DFT results

Q: What does r2SCAN with spin–orbit coupling give for hole carriers in Al2GaInO6 [C2/c]?
A: The Seebeck coefficient at 900 K (doping 1e+18 per cm³) is 768 μV/K, the Seebeck coefficient at 900 K (doping 1e+19 per cm³) is 570 μV/K, the Seebeck coefficient at 900 K (doping 1e+20 per cm³) is 372 μV/K and the Seebeck coefficient at 900 K (doping 1e+21 per cm³) is 178 μV/K.

Q: What does HSE06 with spin–orbit coupling give for hole carriers in CsC4O3N2H4I [P-1]?
A: The Seebeck coefficient at 900 K (doping 1e+18 per cm³) is 755 μV/K, the Seebeck coefficient at 900 K (doping 1e+19 per cm³) is 556 μV/K, the Seebeck coefficient at 900 K (doping 1e+20 per cm³) is 358 μV/K and the Seebeck coefficient at 900 K (doping 1e+21 per cm³) is 157 μV/K.

Q: What does HSE06 with spin–orbit coupling give for electrons in half-Heusler HfIrBi [F-43m]?
A: The Seebeck coefficient at 900 K (doping 1e+18 per cm³) is -38 μV/K, the Seebeck coefficient at 900 K (doping 1e+19 per cm³) is -74 μV/K and the Seebeck coefficient at 900 K (doping 1e+20 per cm³) is -81 μV/K.

Q: What does r2SCAN with spin–orbit coupling give for holes in CuGeON [Pmc21] (remark: The undoped crystal's own electrons and holes change the coefficient by 10 μV/K or more up to 10¹⁸ per cm³ at 900 K, and the second set's often at heavier doping and lower temperature too. Those values hang on the gap, and on giving electrons and holes the same relaxation time. r2SCAN usually makes a gap too narrow. HSE06 gives these bands a gap of 2.30 eV)?
A: The Seebeck coefficient at 900 K (doping 1e+18 per cm³) is 675 μV/K, the Seebeck coefficient at 900 K (doping 1e+19 per cm³) is 500 μV/K, the Seebeck coefficient at 900 K (doping 1e+20 per cm³) is 303 μV/K and the Seebeck coefficient at 900 K (doping 1e+21 per cm³) is 122 μV/K.

Task: estimate the HSE06 with spin–orbit coupling result for electrons as charge carriers in brannerite-type V2MgO6 [C2/m].
Answer: Seebeck coefficient at 900 K (doping 1e+18 per cm³) -877 μV/K, Seebeck coefficient at 900 K (doping 1e+19 per cm³) -679 μV/K, Seebeck coefficient at 900 K (doping 1e+20 per cm³) -480 μV/K and Seebeck coefficient at 900 K (doping 1e+21 per cm³) -283 μV/K

Q: What does r2SCAN with spin–orbit coupling give for electrons in Bi2ZnPdO6 [R3] (remark: The undoped crystal's own electrons and holes change the coefficient by 10 μV/K or more up to 10¹⁹ per cm³ at 900 K, and the second set's often at heavier doping and lower temperature too. Those values hang on the gap, and on giving electrons and holes the same relaxation time. r2SCAN usually makes a gap too narrow. HSE06 gives these bands a gap of 1.74 eV)?
A: The Seebeck coefficient at 900 K (doping 1e+18 per cm³) is -446 μV/K, the Seebeck coefficient at 900 K (doping 1e+19 per cm³) is -470 μV/K, the Seebeck coefficient at 900 K (doping 1e+20 per cm³) is -290 μV/K and the Seebeck coefficient at 900 K (doping 1e+21 per cm³) is -116 μV/K.

Q: What does HSE06 with spin–orbit coupling give for hole carriers in Al3InP4 [P-43m]?
A: The Seebeck coefficient at 900 K (doping 1e+18 per cm³) is 738 μV/K, the Seebeck coefficient at 900 K (doping 1e+19 per cm³) is 540 μV/K, the Seebeck coefficient at 900 K (doping 1e+20 per cm³) is 343 μV/K and the Seebeck coefficient at 900 K (doping 1e+21 per cm³) is 159 μV/K.

Task: estimate the r2SCAN with spin–orbit coupling result for hole carriers in melilite-type ZnSr2Ge2O7 (remark: The holes are so heavy that they may hop rather than move in bands, which the calculation assumes).
Answer: Seebeck coefficient at 900 K (doping 1e+18 per cm³) 881 μV/K, Seebeck coefficient at 900 K (doping 1e+19 per cm³) 683 μV/K, Seebeck coefficient at 900 K (doping 1e+20 per cm³) 484 μV/K and Seebeck coefficient at 900 K (doping 1e+21 per cm³) 287 μV/K